Simulation summary

When Ca3CoO6Rh in P-1 is calculated with r2SCAN+U, the stiffness matrix element C11 is 237 GPa, the stiffness matrix element C12 is 85.0 GPa, the stiffness matrix element C13 is 82.1 GPa, the stiffness matrix element C22 is 184 GPa, the stiffness matrix element C23 is 103 GPa and the stiffness matrix element C33 is 183 GPa.
We ran DFT (r2SCAN) on PrNb3O9 in P21/c and found that its stiffness matrix element C46 is -2.8 GPa.
When Ag2As2O7 in C2/m is calculated with DFT (r2SCAN), the stiffness matrix element C44 is 53.0 GPa, the stiffness matrix element C55 is 42.4 GPa, the stiffness matrix element C66 is 25.4 GPa, the stiffness matrix element C15 is 16.0 GPa, the stiffness matrix element C25 is 37.3 GPa and the stiffness matrix element C35 is 39.2 GPa.
We ran DFT (r2SCAN) on FeGeAsO in Pmc21 (remark: elastically unstable) and found that its stiffness matrix element C44 is 5.0 GPa, its stiffness matrix element C55 is -1.0 GPa and its stiffness matrix element C66 is 35.1 GPa.
We ran DFT (r2SCAN) on Ba2FN in P-3m1 and found that its stiffness matrix element C11 is 86.1 GPa, its stiffness matrix element C12 is 48.0 GPa, its stiffness matrix element C13 is 21.6 GPa, its stiffness matrix element C33 is 102 GPa, its stiffness matrix element C44 is 17.2 GPa and its stiffness matrix element C14 is 2.7 GPa.
When Ca2In3Pt in P63/mmc is calculated with DFT (r2SCAN), the stiffness matrix element C11 is 108 GPa, the stiffness matrix element C12 is 43.5 GPa, the stiffness matrix element C13 is 40.5 GPa, the stiffness matrix element C33 is 145 GPa and the stiffness matrix element C44 is 44.5 GPa.
We ran r2SCAN+rVV10 and r2SCAN on OPSbSr4 in I4mm and found that its stiffness matrix element C11 is 98.8 GPa, its stiffness matrix element C12 is 26.9 GPa, its stiffness matrix element C13 is 25.6 GPa, its stiffness matrix element C33 is 81.3 GPa, its stiffness matrix element C44 is 29.0 GPa and its stiffness matrix element C66 is 34.4 GPa.
When silinaite (NaLiSi2O5·2H2O) is calculated with DFT (r2SCAN), the stiffness matrix element C44 is 42.5 GPa, the stiffness matrix element C55 is 40.1 GPa, the stiffness matrix element C66 is 47.1 GPa, the stiffness matrix element C15 is 3.6 GPa, the stiffness matrix element C25 is -10.3 GPa and the stiffness matrix element C35 is -7.4 GPa.